Computed values

[DFT (r2SCAN)] Ir7Rh3 (P-1, no. 2), Fe at the Rh position (next to 12 Ir), site fraction 1/9: lattice parameter a = 3.826 angstrom, lattice parameter b = 5.412 angstrom, lattice constant c = 7.161 angstrom, average bond length at the dopant site (12 nearest neighbors) = 2.691 angstrom, change in cell volume per atom = -0.257 %
[r2SCAN+rVV10] CsNaNp2Cl8 (C2/m): effective hole mass parallel to a = 3.9 m_e, m*h,b = 9.6 m_e
[DFT (r2SCAN)] Mn3Fe8Si5 (Pm-3m): ΔHf = -0.2 eV/atom
[r2SCAN+rVV10] La3BiAsO (P21/m, no. 11), (10-1) slab, Bi-terminated, with 2 La beneath: displacement of surface bismuth atoms away from the middle of the slab = -0.12 angstrom
[DFT (r2SCAN)] HfPdCuAl (P-6m2, no. 187): interband contribution to ε2 at 3 eV = 12, interband contribution to ε2 at 5 eV = 9.4
[DFT (r2SCAN)] praseodymium orthoaluminate (R-3c, no. 167), at 300 kelvin: lattice contribution to the thermal conductivity parallel to a = 7.3 W m-1 K-1, lattice contribution to the b-axis thermal conductivity = 7.3 W m-1 K-1, LTC along the c-axis = 10 W m-1 K-1
[DFT (r2SCAN)] Li2PtP (R3m): ρλ along the worst axis = 152 ×10⁻¹⁶ Ω m²
[r2SCAN with HSE06 band edges] Ti2Pd/diamond(110) interface (remark: this method failed its lab check): n-type Schottky barrier = 4.27 eV, p-type Schottky barrier = 1.02 eV
[r2SCAN with HSE06 band edges] GeSiS4 (I-4, no. 82), Al at the Si position (remark: further charges may be stable): transition level ε(0/−) measured from the VBM = 0.90 eV, transition level ε(0/−) measured down from the CBM = 2.68 eV
[hybrid DFT (HSE06)] AgUCl6 (C2/m): calculated direct band gap = 2.52 eV
[DFT (r2SCAN)] manganese tetraboride (Pnnm, no. 58), B–Mn antisite pair, charge: 0 (remark: ends as another defect, in which an exchanged atom lies far from the site that it was given): antisite pair formation energy (nearby sites) = 5.06 eV
[DFT (r2SCAN)] HgP2H4 (Cc, no. 9): conduction-band effective mass = 0.63 m_e
[HSE06 with spin-orbit coupling] K4Na2Hg3PbSn2 (Cmcm, no. 63): calculated bandgap = 0.5 eV
[DFT (r2SCAN)] Mg2Au (Pnma, no. 62), non-spin-polarized: ΔHf = -0.5 eV/atom
[DFT (PBEsol)] Sr2Lu2Cu2Se3S3 (Cm), +3% uniaxial strain along [010]: ε(0) = 17
[DFT (r2SCAN)] Pd5TlAs (P4/mmm, no. 123): frequency of the highest phonon mode = 247 cm⁻¹, phonon band centre = 131 cm⁻¹, first-moment Debye temperature = 251 K, largest phonon band gap = 15 cm⁻¹, E_ZPE = 24.3 meV per atom, specific heat capacity at constant volume cV (T = 298 K) = 0.207 J/(g K)
[DFT (r2SCAN)] Sn4SbP2 (R-3m, no. 166), Al at the Sn position (6-fold site), site fraction 1/16: lattice parameter a = 4.080 angstrom, lattice constant c = 36.30 angstrom, average bond length at the dopant site (6 nearest neighbors) = 2.796 angstrom, change in cell volume per atom = -1.586 %
[r2SCAN+rVV10] 1T-titanium(IV) selenide: ρλ along the worst axis = 270 ×10⁻¹⁶ Ω m²
[DFT (r2SCAN)] Ca2Zr3O8 (C2/m, no. 12): cell volume per atom = 14 A^3/atom
[DFT (r2SCAN)] LaCo9Ge4 (I4/mcm, no. 140): ΔHf = -0.2 eV/atom
[r2SCAN+U] Ni15RhSi8O32 (P-1): ΔHf = -2.0 eV/atom
[r2SCAN+rVV10 with HSE06 band edges] perovskite BaZrS3 (Pnma), F on S's site, site 4c at 0.5 0.25 0.56, in the growth that favours it most: ΔHf (EF = E_VBM + Eg/2) = -0.47 eV
[r2SCAN+rVV10] Sr2GaSbAs (P21/m, no. 11): avg. Bader vol. (Sr) = 21.4 Å^3, avg. Bader vol. (Ga) = 25.0 Å^3, avg. Bader vol. (Sb) = 48.7 Å^3, avg. Bader vol. (As) = 38.0 Å^3
[DFT (r2SCAN)] Ca2AgIn3 (Pmm2): cell volume per atom = 26 A^3/atom